{"compound": "lithium niobate-type zinc metagermanate", "system": "O(i)", "method": "hybrid DFT (HSE06)", "E(+/2+) - E_VBM [eV]": 0.11, "E_CBM - E(+/2+) [eV]": 3.57, "E(0/+) - E_VBM [eV]": 0.74, "E_CBM - E(0/+) [eV]": 2.94, "E(2-/0) - E_VBM [eV]": 3.28, "E_CBM - E(2-/0) [eV]": 0.40}
{"compound": "LuCuCoP2", "space_group": "I-4m2, #119", "method": "hybrid DFT (HSE06)", "near-Fermi-level density of states (DOS, window half-width ≈ 0.2 eV) [states/eV per atom]": 0.198}
{"compound": "orthorhombic YPdAl", "method": "DFT (r2SCAN)", "unscreened Drude plasma energy [eV]": 3.50, "lowest principal unscreened plasma frequency [eV]": 2.81, "lowest-energy plasmon [eV]": 14.01, "−Re(ε)/Im(ε) at a wavelength of 633 nm": 0.12, "solar-weighted absorptance of an optically thick sample [%]": 40, "luminous transmittance T_lum for a 10 nm thin film [%]": 26}
{"compound": "NaBaAsS3", "space_group": "P-3, #147", "method": "a learned potential, on a structure that the potential relaxed and DFT didn't", "volume after relaxation with a machine-learning interatomic potential instead of DFT [A^3/atom]": 25.79, "E_f (MLIP energy and geometry, not DFT-relaxed) [eV/atom]": -1.318, "machine-learned force field energy above the hull of competing phases (MLFF-optimised geometry, not optimised by DFT) [meV/atom]": 12}
{"compound": "PdCoAu6", "space_group": "I4/mmm", "method": "DFT (r2SCAN)", "near-Fermi-level density of states (DOS, window half-width ≈ 0.2 eV) [states/eV per atom]": 0.485, "spin polarisation near the Fermi level [%]": -37.51, "largest single-site spin moment (m_max) [μ_B]": 2.105}
{"compound": "Fm-3m HfO2(111) on Fm-3m SrO(100)", "method": "r2SCAN+rVV10", "ideal work of separation [J/m2]": 0.784, "closest atomic contact across the interface [angstrom]": 1.93, "interface dipole potential step ΔV [eV]": 1.67}
{"compound": "BaMnPtO6", "space_group": "P312, #149", "system": "(11-20) face, 5.1 Å thick film", "method": "HISS", "remark": "doubtful: the cells may be in different spin or electronic states, so their differences needn't come from the stated change", "surface electron affinity [eV]": 5.0}
{"compound": "Ba2AuHfSe5", "space_group": "Cmc21", "method": "r2SCAN+rVV10", "volume [A^3/atom]": 28}
{"compound": "LuBiC3N6", "space_group": "R3, #146", "method": "hybrid DFT (HSE06)", "computed band gap [eV]": 3.9}
{"compound": "trigonal Ba5Nb4O15(0001) covered by cubic LuMg(111)", "method": "r2SCAN+rVV10", "closest atomic contact across the interface [angstrom]": 2.07, "interface dipole potential step ΔV [eV]": 0.39}
{"compound": "10H-zinc sulfide", "system": "+2.25% shear, axes [11-20] and [1-100]", "measured": "unstrained ZnS (β, F-43m): band gap = 3.6 eV (0 K)", "method": "GW (G0W0@r2SCAN)", "remark": "doubtful: the k-mesh, or the interpolation on it, may be too coarse", "computed band gap [eV]": 3.5}
{"compound": "Cu6B12O25", "space_group": "P1", "method": "r2SCAN+U", "G-modulus [GPa]": 105, "tensile modulus [GPa]": 264}
{"compound": "Sr3Ga3Si", "space_group": "C2/m", "method": "DFT (r2SCAN)", "Im ε_inter at ħω = 3 eV": 13, "Im ε_inter at ħω = 5 eV": 5.1}
{"compound": "AgCrTe2", "space_group": "R-3m, #166", "system": "(11-20) face, 5.9 Å thick film", "method": "DFT-PBEsol", "γ_surf [J/m2]": 0.5}
{"compound": "CaAl2SiO6", "space_group": "P21/c, #14", "method": "PBEsol, at the ground state's structure", "estimated depth of the Ce³⁺ 5d level below the conduction band edge [eV]": 0.62}
{"compound": "Sr4PdSn", "space_group": "C2/c", "method": "DFT (r2SCAN)", "N(EF) including spin-orbit coupling [per eV per atom]": 0.55}